Computed values

cesium lead tungsten oxide Cs2PbW3O12 (space group #165) by r2SCAN meta-GGA => unit cell volume 819.4 Å³, number of formula units Z 2
ordered In0.125Ga0.875As (space group #156) by DFT-LDA => unit cell volume (16 atoms) 363.8 Å³, volume per atom 22.74 Å³